1. orthorhombic niobium boride (Nb2B3) (space group Cmcm, #63): GGA-PBE volume of the conventional unit cell (20 atoms) 202.8 Å³
2. rhombohedral V-Nb compound V4Nb (space group R-3m, #166): r²SCAN volume of the conventional unit cell (hexagonal axes) 214.0 Å³, number of atoms in the cell 15